Calculated properties

- BGdO₄Sr in Pnma: DFT (r2SCAN) mh* along c 1.9 m0, hole mass along the a-axis 5.5 m0, hole effective mass along b 15 m0
- tungsten carbide W₄C₃ in I4/mmm: DFT (PBEsol) density of electronic states g(E) within roughly 0.2 eV on either side of the Fermi level 0.383 states/eV per atom, GH 217.8 GPa, polycrystalline Young's modulus (Hill) 545.2 GPa, elastic constant C11 822.1 GPa, elastic constant C12 123.0 GPa, elastic constant C13 152.0 GPa
- barium cobalt ruthenium oxide Ba₃Co₂RuO₉ in Cm: r2SCAN+U E_above_hull 10 meV atom⁻¹, ρ 6.49 g/cm^3
- Sb₃ScTe₆ in R3̄m, neutral v_Sc, μ_Sc at the Sc-rich limit: r2SCAN+rVV10 ΔEf 4.6 eV
- ScMgGa₄ intermetallic in Immm: DFT (r2SCAN) wavelength of the reflectance dip 700 nm, reflectance at the dip minimum 63 %
- praseodymium holmium sulfide PrHo₃S₆ in P2₁/m: DFT (r2SCAN) electron effective mass 0.71 m0
- TaCu6Al5 in Cmmm, +1.6% biaxial strain in the (001) plane: hybrid DFT (HSE06) density of electronic states g(E) within roughly 0.4 eV on either side of the Fermi level 0.311 states/eV per atom, strain energy per atom 2.543 meV atom⁻¹, average of the two in-plane principal stresses (tension taken as positive) 1.436 GPa
- SrAu₈Bi₃ intermetallic in R3m: DFT (r2SCAN) G-modulus 22.6 GPa, Young's modulus E 62.7 GPa, Poisson's ratio 0.39, ρ 14.5 g/cm^3, bulk modulus (K) 94.2 GPa, elastic anisotropy index Aᵁ 0.15
- strontium rhodium arsenide SrRh₂As₂ in P4/nmm: DFT (r2SCAN) lightness (L*) 75, a* (CIELAB colour) 0.00, CIELAB yellow-blue coordinate b* 7, C* (CIELAB color) 7
- sodium tantalum oxide NaTa₃O₈ in P2₁/c: hybrid DFT (HSE06) εs 24
- yttrium scandium indium nitride Y₂ScInN₄ in Cmmm, +2.4% equibiaxial strain in (001), other strain components zero: PBE0 calculated lowest direct bandgap 2.494 eV
- YMg2Pd4Sn in R-3m: DFT (r2SCAN) Bader volume averaged over Y sites 14.1 Å3, Bader volume averaged over Mg sites 5.9 Å3, Bader volume averaged over Pd sites 24.1 Å3, Bader volume averaged over Sn sites 19.4 Å3